Calculated properties

[r2SCAN] FeRhCu2 in I-4m2: ħω_p (intraband, unscreened) = 5.47 eV, minimum unscreened plasma energy over polarizations = 5.03 eV, lowest plasmon excitation energy = 6.72 eV, negative of the ratio of the real to the imaginary part of the permittivity at 633 nm = 0.13, opaque-surface solar absorptance α_sol = 37 %, luminous transmittance of a 10 nm thick film = 17 %
[r2SCAN] Sr3MgGa2 in P4/mmm: ħω_p (intraband, unscreened) = 4.37 eV, minimum unscreened plasma energy over polarizations = 3.80 eV, lowest plasmon excitation energy = 10.27 eV, negative of the ratio of the real to the imaginary part of the permittivity at 633 nm = 0.82, opaque-surface solar absorptance α_sol = 32 %, luminous transmittance of a 10 nm thick film = 40 %
[r2SCAN] YCoSi2 in Cmcm: ħω_p (intraband, unscreened) = 4.70 eV, minimum unscreened plasma energy over polarizations = 2.81 eV, lowest plasmon excitation energy = 17.26 eV, opaque-surface solar absorptance α_sol = 47 %, luminous transmittance of a 10 nm thick film = 37 %, spectral width of the indefinite-permittivity range = 0.00 eV
[r2SCAN] Zr2VPd in P4/mmm: ħω_p (intraband, unscreened) = 3.04 eV, minimum unscreened plasma energy over polarizations = 2.61 eV, lowest plasmon excitation energy = 11.02 eV, negative of the ratio of the real to the imaginary part of the permittivity at 633 nm = 0.00, opaque-surface solar absorptance α_sol = 41 %, luminous transmittance of a 10 nm thick film = 20 %
[r2SCAN] YPdAs2 in P4/nmm: ħω_p (intraband, unscreened) = 4.41 eV, minimum unscreened plasma energy over polarizations = 2.88 eV, lowest plasmon excitation energy = 16.70 eV, negative of the ratio of the real to the imaginary part of the permittivity at 633 nm = 0.46, opaque-surface solar absorptance α_sol = 36 %, luminous transmittance of a 10 nm thick film = 43 %
[r2SCAN] Hf7Co2Bi2 in Imm2: ħω_p (intraband, unscreened) = 3.62 eV, minimum unscreened plasma energy over polarizations = 1.44 eV, lowest plasmon excitation energy = 17.77 eV, opaque-surface solar absorptance α_sol = 46 %, luminous transmittance of a 10 nm thick film = 26 %, spectral width of the indefinite-permittivity range = 0.00 eV
[r2SCAN] Fe3Co2 in I4/mmm: ħω_p (intraband, unscreened) = 6.82 eV, minimum unscreened plasma energy over polarizations = 6.64 eV, lowest plasmon excitation energy = 6.87 eV, negative of the ratio of the real to the imaginary part of the permittivity at 633 nm = 0.12, opaque-surface solar absorptance α_sol = 38 %, luminous transmittance of a 10 nm thick film = 26 %
[r2SCAN] Nb5Si3B in P6_3/mcm: ħω_p (intraband, unscreened) = 3.52 eV, minimum unscreened plasma energy over polarizations = 3.36 eV, lowest plasmon excitation energy = 21.49 eV, opaque-surface solar absorptance α_sol = 41 %, luminous transmittance of a 10 nm thick film = 22 %, spectral width of the indefinite-permittivity range = 0.00 eV
[r2SCAN] ZrPd3In2 in P-3m1: ħω_p (intraband, unscreened) = 3.89 eV, minimum unscreened plasma energy over polarizations = 3.63 eV, lowest plasmon excitation energy = 12.40 eV, negative of the ratio of the real to the imaginary part of the permittivity at 633 nm = 0.02, opaque-surface solar absorptance α_sol = 44 %, luminous transmittance of a 10 nm thick film = 34 %
[r2SCAN] Ca3Mg2In in Cmmm: ħω_p (intraband, unscreened) = 5.11 eV, minimum unscreened plasma energy over polarizations = 4.79 eV, lowest plasmon excitation energy = 9.72 eV, negative of the ratio of the real to the imaginary part of the permittivity at 633 nm = 0.36, opaque-surface solar absorptance α_sol = 34 %, luminous transmittance of a 10 nm thick film = 32 %
[r2SCAN] Pd2Au6Sn in P4_2/mnm: ħω_p (intraband, unscreened) = 5.40 eV, minimum unscreened plasma energy over polarizations = 4.80 eV, negative of the ratio of the real to the imaginary part of the permittivity at 633 nm = 0.81, opaque-surface solar absorptance α_sol = 30 %, luminous transmittance of a 10 nm thick film = 37 %, spectral width of the indefinite-permittivity range = 0.00 eV
[r2SCAN] MgTaFe4 in F-43m: ħω_p (intraband, unscreened) = 3.32 eV, lowest plasmon excitation energy = 19.17 eV, opaque-surface solar absorptance α_sol = 40 %, luminous transmittance of a 10 nm thick film = 19 %, mean imaginary part of the interband dielectric function from 800 to 2500 nm = 49
[r2SCAN] Mg2Au9Zn in P4/mmm: ħω_p (intraband, unscreened) = 7.87 eV, minimum unscreened plasma energy over polarizations = 7.72 eV, negative of the ratio of the real to the imaginary part of the permittivity at 633 nm = 1.6, opaque-surface solar absorptance α_sol = 22 %, luminous transmittance of a 10 nm thick film = 44 %, spectral width of the indefinite-permittivity range = 0.00 eV
[r2SCAN] Y4ZnIn in P4/mmm: ħω_p (intraband, unscreened) = 2.68 eV, minimum unscreened plasma energy over polarizations = 1.12 eV, lowest plasmon excitation energy = 12.50 eV, opaque-surface solar absorptance α_sol = 46 %, luminous transmittance of a 10 nm thick film = 30 %, spectral width of the indefinite-permittivity range = 0.00 eV
[r2SCAN] MgNi3Ge2 in P6_3/mmc: ħω_p (intraband, unscreened) = 5.45 eV, minimum unscreened plasma energy over polarizations = 4.12 eV, lowest plasmon excitation energy = 17.61 eV, negative of the ratio of the real to the imaginary part of the permittivity at 633 nm = 0.22, opaque-surface solar absorptance α_sol = 39 %, luminous transmittance of a 10 nm thick film = 30 %
[r2SCAN] Ca2Au4Al3Sn in P-4m2: ħω_p (intraband, unscreened) = 5.19 eV, minimum unscreened plasma energy over polarizations = 3.50 eV, lowest plasmon excitation energy = 11.22 eV, negative of the ratio of the real to the imaginary part of the permittivity at 633 nm = 0.47, opaque-surface solar absorptance α_sol = 30 %, luminous transmittance of a 10 nm thick film = 27 %
[r2SCAN] GdNi2B2C in I4/mmm: ħω_p (intraband, unscreened) = 4.66 eV, minimum unscreened plasma energy over polarizations = 4.11 eV, lowest plasmon excitation energy = 16.08 eV, opaque-surface solar absorptance α_sol = 45 %, luminous transmittance of a 10 nm thick film = 24 %, spectral width of the indefinite-permittivity range = 0.00 eV
[r2SCAN] Ca2Pd6BAs in Pmmn: ħω_p (intraband, unscreened) = 3.11 eV, minimum unscreened plasma energy over polarizations = 2.66 eV, lowest plasmon excitation energy = 10.81 eV, negative of the ratio of the real to the imaginary part of the permittivity at 633 nm = 0.21, opaque-surface solar absorptance α_sol = 44 %, luminous transmittance of a 10 nm thick film = 37 %
[r2SCAN] Ca2Ni4ZnGe3 in P-4m2: ħω_p (intraband, unscreened) = 4.63 eV, minimum unscreened plasma energy over polarizations = 3.92 eV, lowest plasmon excitation energy = 14.54 eV, negative of the ratio of the real to the imaginary part of the permittivity at 633 nm = 0.61, opaque-surface solar absorptance α_sol = 36 %, luminous transmittance of a 10 nm thick film = 35 %
[r2SCAN] La2YZrP4 in P2/m: ħω_p (intraband, unscreened) = 3.68 eV, minimum unscreened plasma energy over polarizations = 3.60 eV, lowest plasmon excitation energy = 0.98 eV, width of the transparency window above the plasmon = 0.14 eV, opaque-surface solar absorptance α_sol = 62 %, luminous transmittance of a 10 nm thick film = 37 %
[r2SCAN] Sc4Mg3Al in R-3m: ħω_p (intraband, unscreened) = 3.08 eV, minimum unscreened plasma energy over polarizations = 2.91 eV, lowest plasmon excitation energy = 12.57 eV, negative of the ratio of the real to the imaginary part of the permittivity at 633 nm = 0.21, opaque-surface solar absorptance α_sol = 43 %, luminous transmittance of a 10 nm thick film = 26 %
[r2SCAN] La2TiIr3Ge4 in P-4m2: ħω_p (intraband, unscreened) = 3.71 eV, minimum unscreened plasma energy over polarizations = 2.13 eV, lowest plasmon excitation energy = 16.00 eV, opaque-surface solar absorptance α_sol = 45 %, luminous transmittance of a 10 nm thick film = 30 %, spectral width of the indefinite-permittivity range = 0.00 eV
[r2SCAN] AgAu5Al in P4/mmm: ħω_p (intraband, unscreened) = 7.43 eV, minimum unscreened plasma energy over polarizations = 7.37 eV, negative of the ratio of the real to the imaginary part of the permittivity at 633 nm = 2.8, opaque-surface solar absorptance α_sol = 19 %, luminous transmittance of a 10 nm thick film = 42 %, spectral width of the indefinite-permittivity range = 0.00 eV
[r2SCAN] ZrCuSn in P63/mmc: ħω_p (intraband, unscreened) = 3.29 eV, minimum unscreened plasma energy over polarizations = 2.22 eV, lowest plasmon excitation energy = 15.32 eV, opaque-surface solar absorptance α_sol = 49 %, luminous transmittance of a 10 nm thick film = 27 %, spectral width of the indefinite-permittivity range = 0.00 eV